DFT results

Calculations on ZnGa2GeO6 in No. 187 with MACE-MPA-0 (machine-learned potential) yield a unit cell volume (10 atoms) of 113.6 Å³ and a volume per atom of 11.36 Å³.

With r²SCAN+rVV10, we obtain for Na2Zn(PO4)(OH) in P21/c a unit cell volume of 461.6 Å³, a number of atoms in the cell of 40 and a volume per atom of 11.54 Å³.

Calculations on Y2TaAs3O in No. 71 with SevenNet-0 (machine-learned potential) yield a unit cell volume of 303.7 Å³ and a number of formula units Z of 2.

Calculations on CuPt-ordered InGaAs2 in R3m with WC yield a unit cell volume (hexagonal axes) of 311.7 Å³ and a number of formula units Z of 3.